Calculated properties

- Mg6As2BiSb (#42): PET-MAD-S 1.6 (machine-learned potential) unit cell volume (Z = 4) 1068 Å³
- gold (#225): DFT-PBEsol unit-cell volume 69.09 Å³, number of atoms in the cell 4, volume per atom 17.27 Å³
- Hf2NbVGa12 (#99): DFT-PBE cell volume 264.5 Å³, number of formula units Z 1
- KSr2SbBr8 (#10): r²SCAN+rVV10 volume of the conventional unit cell 435.1 Å³, number of formula units Z 1, volume per atom 36.26 Å³
- BeTiIrGa (#216): PET-OMAD-S (machine-learned potential) unit cell volume 210.8 Å³, number of atoms in the cell 16, volume per atom 13.18 Å³
- EuPt2Si2 (#139): DFT-r2SCAN volume of the conventional unit cell (10 atoms) 178.1 Å³
- Zr3WN6 (Cmc21): DFT-r2SCAN unit-cell volume (40 atoms) 500.9 Å³
- Au12Zn3Al (#123): DFT-r2SCAN conventional cell volume 267.2 Å³, number of formula units Z 1, volume per atom 16.70 Å³
- Sc3Se2S2 (C2/m): DFT-PBEsol unit cell volume 285.7 Å³, number of formula units Z 2
- Ba2La2O5 (#12): MACE-MPA-0 (machine-learned potential) unit cell volume 361.0 Å³, number of atoms in the cell 18, volume per atom 20.06 Å³
- Y4IrO3 (Cmmm): SevenNet-0 (machine-learned potential) volume of the unit cell 264.4 Å³, number of formula units Z 2
- CaSrZr2O6 (#123): DFT-PBEsol volume of the unit cell 139.6 Å³, number of formula units Z 1, volume per atom 13.96 Å³
- BeS (Fm-3m): DFT-PBEsol volume of the unit cell 96.58 Å³, number of atoms in the cell 8
- Ca4BiO(PO4)3 (P21/m): DFT-r2SCAN unit-cell volume 535.1 Å³, number of atoms in the cell 42
- V2CuGa (#40): DFT-PBEsol cell volume (16 atoms) 210.8 Å³
- La2GaAl4Si (Amm2): HSE12s unit cell volume 344.0 Å³, number of atoms in the cell 16, volume per atom 21.50 Å³
- Tl2LaCl5 (#62): DFT-HSE06 conventional cell volume (32 atoms) 983.4 Å³
- Ag2AuIn (#123): DFT-HSE06 volume of the unit cell 74.18 Å³, number of formula units Z 1
- InBAs2 (#160): DFT-PBEsol unit cell volume (hexagonal axes, 24 atoms) 489.5 Å³, volume per atom 20.39 Å³
- H4CoO2F2 (#12): rev-vdW-DF2 conventional cell volume (18 atoms) 149.8 Å³
- Hf2PdO (Cmcm): SevenNet-l3i5 (machine-learned potential) unit cell volume 248.9 Å³, number of formula units Z 4, volume per atom 15.55 Å³
- Ta2TiFe3As3 (#38): PET-OMat-S (machine-learned potential) conventional cell volume 250.3 Å³, number of formula units Z 2, volume per atom 13.90 Å³
- Hf6Ta3Sn4C6 (#194): DFT-r2SCAN unit cell volume (38 atoms) 595.5 Å³, volume per atom 15.67 Å³
- SrSnTe2 (#166): DFT-PBEsol cell volume V (hexagonal axes) 407.4 Å³, number of atoms in the cell 12